Computed values

We ran vdW-DF-cx on ThSe3 in P21/m and found that its E_f is -1.35 eV/atom.
We ran DFT-r2SCAN on SnInPt2 in Pmmn and found that its magnetization M is 0.00 μB/atom.
When MoNbIn4S4 in P-6m2 is calculated with vdW-DF3-opt2, the volume is 21.8 Å³ per atom.
We ran r2SCAN+U on Fe2YO4 in P2/m and found that its mass density is 4.97 g/cm³ and its energy above the convex hull of competing phases is 40 meV per atom.
When a sheet of orthorhombic NiTa2Se5 (layer count 2) is calculated with PBE+D3(BJ), the energy of cleavage is 0.52 J/m^2.
We ran DD-r2SCANH with spin-orbit coupling on Tl5SbO5 in Cmc21 and found that its computed band-gap energy is 2.40 eV.
We ran DFT-r2SCAN on alpha-LiAlH4 in P21/c and found that its magnetization M is 0.00 μB/atom.
Experimentally, CdTe (F-43m) at ambient pressure has a hole mass of 0.72 m_e. When zinc-blende CdTe in F-43m (at p = 1.5 GPa) is calculated with DFT-r2SCAN, the reciprocal of the direction-averaged inverse hole effective mass is 0.211 m0.
We ran DFT-HSE06 on Sr2RbCsF6 in R3 and found that its computed minimum direct band gap is 7.97 eV.
We ran DFT-HSE06 on Ti3K5O6F5 in P21/m and found that its computed minimum direct band gap is 4.32 eV.
We ran DFT-PBEsol on rutile SnO2 ((001) biaxial strain, ε = -1.5%) and found that its lattice strain Δd/d0 of the (001) planes is 1.134 %.
When YGdLa2O6 in Pm is calculated with DFT-r2SCAN, the maximum local moment m_max is 6.84 μB, the magnetic polarization J is 0.00 T and the E(lowest non-FM order) − E(FM) is -0.9 meV per magnetic atom.